Compound & Symmetry & Case & Method & Remark & ΔH$_f$ [eV per atom] & experiment \\
\hline
AgRb$_4$F$_5$ & I4, tetragonal & - & r²SCAN & - & -2.50 & - \\
HfSc$_2$SrO$_6$ & P4/mmm, tetragonal & - & PBEsol & - & -2.96 & - \\
C$_{16}$H$_{22}$Cl$_6$F$_2$N$_2$Sn & P$\bar{1}$, triclinic & - & r²SCAN+rVV10 & - & -0.39 & - \\
In$_2$Sb$_2$S$_3$Te$_3$ & Pm, monoclinic & 2D slab, 1 layer & rev-vdW-DF2 & - & -0.23 & - \\
Al$_3$Sr & Cmcm, orthorhombic & - & r²SCAN & - & -0.27 & - \\
InCoTlCl$_6$ & C2, monoclinic & - & r²SCAN+U+rVV10 & - & -1.22 & - \\
InAg3 & Pmmm & - & PBEsol & - & -0.03 & - \\
Sc$_2$GeSe & R$\bar{3}$m, rhombohedral & - & r²SCAN & - & -1.42 & - \\
PuKRb$_2$F$_6$ & C2/m, monoclinic & - & r²SCAN & - & -3.41 & - \\
MnK$_3$Cl$_5$ & I4/mcm, tetragonal & - & r²SCAN+U+rVV10 & - & -2.02 & - \\
Sc$_2$MgBr$_6$ & C2/m, monoclinic & - & N12 & doubtful: it includes the strain energy of another functional's geometry & -1.43 & - \\
RbPb2BiCl8 & P2/m & - & r²SCAN+rVV10 & - & -1.48 & - \\
FeTi$_4$Ge$_3$ & I4/mcm, tetragonal & - & r²SCAN & - & -0.63 & - \\
AlK$_3$P$_2$ & Ibam, orthorhombic & - & HSE06 & - & -0.56 & - \\
CaPd2P4 & I4/mmm & - & RPA@r²SCAN & - & -0.52 & - \\
GaScSr$_2$Se$_5$ & Cmc2$_1$, orthorhombic & - & r²SCAN+rVV10 & - & -1.83 & - \\
Ni$_3$Co & P6$_3$/mmc, hexagonal & - & OFR2 & - & 0.02 & - \\
NaBaLaWO6 & F-43m & - & HSE06 & - & -2.68 & - \\
Ni$_4$TiSc$_2$Si$_4$ & Immm, orthorhombic & - & r²SCAN & - & -0.81 & - \\
ZrPdBa$_2$O$_6$ & Fm$\bar{3}$m, cubic & - & r²SCAN & - & -2.62 & - \\
CuPtBa$_2$Sb$_2$ & P$\bar{6}$m2, hexagonal & - & r²SCAN & - & -0.97 & - \\
SnIrCoMg & F$\bar{4}$3m, cubic & - & RPA@PBEsol & doubtful: it includes the strain energy of another functional's geometry & -0.23 & - \\
HoNi2Si3 & I4/mmm & - & r²SCAN & - & -0.72 & - \\
Al$_9$Au$_2$Ba$_3$ & Immm, orthorhombic & - & r²SCAN & - & -0.34 & - \\
Mg$_3$Li$_2$Rb$_2$H$_3$F$_7$ & I4mm, tetragonal & - & r²SCAN+rVV10 & - & -2.57 & - \\
CuNiPdHf & Pmmm, orthorhombic & - & PET-OMat-S (machine-learned potential) & - & -0.37 & - \\
PdNi$_{15}$Sb$_4$ & P4/mmm, tetragonal & - & r²SCAN & - & -0.06 & - \\
WMoO6 & Amm2 & - & r²SCAN & - & -2.18 & - \\
uranium digermanide & Cmmm, orthorhombic & - & r²SCAN & doubtful: it includes the strain energy of another functional's geometry & -0.34 & formation enthalpy = -20.9 kcal/mol (298 K) \\
KCsTeSe & P3m1, trigonal & - & PBEsol+D3(BJ) & doubtful: it includes the strain energy of another functional's geometry & -0.95 & - \\
Zn$_3$CaSeTeS$_2$ & Pmm2, orthorhombic & - & r²SCAN & - & -1.09 & - \\
Na$_2$Ba$_2$Te$_2$Se & C2/m, monoclinic & - & PBEsol & - & -1.38 & - \\